Computed values

Crystal	Space group	Method	Reflectivity (450 nm) [%]	Reflectivity (550 nm) [%]	Reflectivity (633 nm) [%]	Reflectivity (650 nm) [%]
ZrZn2Ge2	No. 63	r2SCAN	59	60	59	59
SrIr2Ga9	P6/mmm	r2SCAN	58	59	60	60
Ta2RhAu	No. 139	r2SCAN	50	60	64	65
Sr2RhGa3	No. 194	r2SCAN	48	49	51	52